Task: estimate the r2SCAN+U result for monoclinic Na2CaNpCl8 [P2/m].
Answer: formation enthalpy -2.23 eV/atom

Q: What does PBEsol+DMFT give for La2Rh [Fm-3m]?
A: The largest paramagnetic-state d-shell local moment at long times is 0.032 μ_B, the largest unscreened (instantaneous) d-shell local moment is 1.202 μ_B and the QP mass enhancement is 1.011.

Q: What does DFT-r2SCAN give for the (011) face of orthorhombic Mn13Fe3 [Amm2]?
A: The E_surf is 1.67 J m-2.

Q: What does r2SCAN+rVV10 give for Sr5Bi2OS [P4/mmm]?
A: The zz component of the Bi electric-field-gradient tensor in its principal axis system is 2.13 ×10²¹ V/m², the electric field gradient asymmetry η at the bismuth nucleus is 0.00, the magnitude of the Bi quadrupole coupling constant is 21.7 MHz, the frequency of the uppermost Bi NQR line is 3.62 MHz, the zz component of the O electric-field-gradient tensor in its principal axis system is 4.68 ×10²¹ V/m² and the electric field gradient asymmetry η at the oxygen nucleus is 0.00.

Q: What does DSH give for orthorhombic Be2C3 [Pnnm] (+3.6% axial strain along [010] at fixed cross-section)?
A: The calculated bandgap is 1.91 eV.

Q: What does DFT-r2SCAN give for the (100) face of cubic Sc2Ni [Fd-3m] (top layer 4 Sc, then Sc and, on the other side, top layer Sc, then 2 Ni)?
A: The average surface formation energy is 1.53 J m-2 and the isotropic part of the mean tensile surface stress is 1.6 N/m.

Task: estimate the DFT-r2SCAN result for Ti6CuGa2 [P-62m].
Answer: g(EF) 0.67 per eV per atom

Task: estimate the r2SCAN+U result for orthorhombic Ba2Nd2Fe4O11 [Cmmm].
Answer: 11 component of the elastic stiffness tensor in Voigt notation 265 GPa, 12 component of the elastic stiffness tensor in Voigt notation 97.8 GPa, 13 component of the elastic stiffness tensor in Voigt notation 133 GPa, 22 component of the elastic stiffness tensor in Voigt notation 256 GPa, 23 component of the elastic stiffness tensor in Voigt notation 97.2 GPa and 33 component of the elastic stiffness tensor in Voigt notation 257 GPa

Task: estimate the DFT-r2SCAN result for TiCoPdZn [P4mm].
Answer: net magnetization 0.25 Bohr magnetons per atom

Task: estimate the r2SCAN+rVV10 with HSE06 band edges result for a substitutional sulfur impurity at the oxygen site (SO) in orthorhombic Au2O(SeO3)2 [Pba2] (at (0, 0, 0.69), Wyckoff 2a) (remark: further charges may be stable).
Answer: transition level (+2/0) above Ev 0.57 eV and transition level (+2/0) below Ec 2.43 eV

Q: What does r2SCAN+rVV10 give for rhombohedral Sc2Te3 [R-3c]?
A: The zz component of the Sc electric-field-gradient tensor in its principal axis system is -0.54 ×10²¹ V/m², the electric field gradient asymmetry η at the scandium nucleus is 0.00, the magnitude of the Sc quadrupole coupling constant is 2.89 MHz, the frequency of the uppermost Sc NQR line is 0.618 MHz, the zz component of the Te electric-field-gradient tensor in its principal axis system is -9.33 ×10²¹ V/m² and the electric field gradient asymmetry η at the tellurium nucleus is 0.04.

Task: estimate the r2SCAN+rVV10 result for an orthorhombic InBr(110)/orthorhombic MoO3(100) junction.
Answer: work of separation 0.319 J m-2 and shortest interatomic distance across the interface 2.81 Å

Task: estimate the r2SCAN+rVV10 result for Zn3In3GaAs4Te3 [R3].
Answer: ionisation energy of a hydrogen-like donor 4.4 meV, donor Bohr radius 120.6 Å and static dielectric constant for point-charge screening 13.5

Task: estimate the PET-OMat-S (machine-learned potential) result for tetragonal Mn2Ni2PdCu [I4mm].
Answer: maximum phonon frequency at Γ (simulation cell) 258.4 cm-1 and configurational energy relative to the ordered I4/mmm structure containing 67% unlike pairs 0.366 meV/atom

Q: What does SOGGA11 give for cubic W2CrMn [Fm-3m] (remark: doubtful)?
A: The polycrystalline shear modulus in the Voigt-Reuss-Hill approximation is 104.3 GPa, the Young's modulus E in the Hill approximation is 275.6 GPa, the elastic modulus C11 is 407.9 GPa, the ν (Hill average) is 0.321, the longitudinal wave speed cL in a polycrystal is 5.293 km/s and the polycrystalline transverse sound velocity is 2.717 km/s.

Task: estimate the r2SCAN+rVV10 result for monoclinic Fe5Rh [C2/m].
Answer: N(E) within ~0.2 eV of EF 0.480 states/eV per atom, spin polarization around the Fermi energy -48.03 % and largest on-site spin moment 2.966 μ_B

Q: What does HSE06 + spin-orbit coupling give for hole transport in cubic SrPtSi [P213]?
A: The largest ratio of power factor to scattering time at 300 K is 0.93 ×10¹⁰ W/(m K² s), the largest ratio of power factor to scattering time at 600 K is 3.5 ×10¹⁰ W/(m K² s) and the largest ratio of power factor to scattering time at 900 K is 7.3 ×10¹⁰ W/(m K² s).

Task: estimate the a fit to the RPA's screening (on r2SCAN's bands) result for stannite-type Cu2ZnGeS4.
Answer: screening parameter 1.29 Å⁻¹

Task: estimate the DSH result for hawleyite (CdS).
Answer: calculated maximum gap around the Fermi energy 2.694 eV and calculated ε(lowest unoccupied) − ε(highest occupied) 2.694 eV
Experiment gives it a band gap of 2.42 eV (sphalerite, 298 K).

Q: What does DFT-r2SCAN give for the (121) face of orthorhombic GdScS3 [Pnma] (top layer S, then 2 S)?
A: The filled surface-state level above Ev is 0.19 eV and the direction-averaged surface stress (tensile positive) is 1.2 N/m.

Q: What does DFT-HSE06 give for a substitutional chlorine impurity at the oxygen site (ClO) in triclinic CaSi2O5 (on the 2i (0.07, 0.2, 0.39) site)?
A: The transition level (+1/-1) above Ev is 4.93 eV and the transition level (+1/-1) below Ec is 2.01 eV.

Q: What does HSE06 + spin-orbit coupling give for tetragonal ordered Hg0.25Cd0.75Te [P-4m2]?
A: The intrinsic conductivity normalised by the relaxation time τ at 600 K is 0.00092 ×10¹⁸ per Ω m s and the intrinsic conductivity normalised by the relaxation time τ at 900 K is 0.025 ×10¹⁸ per Ω m s.

Task: estimate the DFT-r2SCAN result for Ca2Pt4Ga3Sb [P-4m2].
Answer: zz component of the Ca electric-field-gradient tensor in its principal axis system 0.92 ×10²¹ V/m², electric field gradient asymmetry η at the calcium nucleus 0.65, magnitude of the Ca quadrupole coupling constant 0.911 MHz, frequency of the uppermost Ca NQR line 0.186 MHz, zz component of the Sb electric-field-gradient tensor in its principal axis system -11.1 ×10²¹ V/m² and electric field gradient asymmetry η at the antimony nucleus 0.00

Q: What does r2SCAN+rVV10 with HSE06 band edges give for W(110) on Y2SiO5(001)?
A: The electron injection barrier is 2.98 eV.

Q: What does DFT-HSE06 give for triclinic Ge(IO3)4 [P-1]?
A: The calculated min. direct gap is 4.54 eV, the calculated E_gap with SO coupling is 4.24 eV and the calculated minimum vertical band gap in the presence of SOC is 4.48 eV.

Task: estimate the r2SCAN+U result for monoclinic LiCrGe2O6 [P21/c].
Answer: conduction-band effective mass 2.90 m_e

Q: What does DFT-r2SCAN give for amorphous Fe84.7B7.8P3.8Si2.8Cu0.7C0.2 (remark: a learned potential made the glass)?
A: The constant-volume specific heat (harmonic approximation, 500 K) is 0.473 J/(g K) and the constant-volume specific heat (harmonic approximation, 600 K) is 0.479 J/(g K).

Q: What does r2SCAN+U give for orthorhombic CaNiSnO(PO4)2 [Pnma]?
A: The Pugh's ductility index (B/G) is 1.85, the longitudinal wave velocity is 5.79 km/s, the shear-wave speed cs is 3.24 km/s, the mean sound velocity vm is 3.61 km/s, the TD is 462 K and the theoretical minimum κL is 1.3 W m⁻¹ K⁻¹.

Task: estimate the r2SCANh result for monoclinic PdTiO4 [P2/c].
Answer: formation enthalpy -1.83 eV/atom

Task: estimate the DFT-PBEsol result for the (11-20) face of rhombohedral MgLaPt4Al2 [R-3m] (film thickness 6.4 Å).
Answer: N(E) within ~0.2 eV of EF 0.544 states/eV per atom

Task: estimate the r2SCAN+rVV10 result for orthorhombic C4H7N2O3PZn [P212121].
Answer: average net Bader charge per Zn atom 1.37 e, average net Bader charge per C atom 0.54 e, average net Bader charge per P atom 3.67 e, average net Bader charge per O atom -1.52 e, average net Bader charge per N atom -1.35 e and average net Bader charge per H atom 0.01 e

Task: estimate the DFT-PBEsol result for β-SrCN2.
Answer: formation enthalpy -0.89 eV/atom
As measured, SrCN2 (phase not stated) has a formation enthalpy of -72.5 kcal/mol (298 K).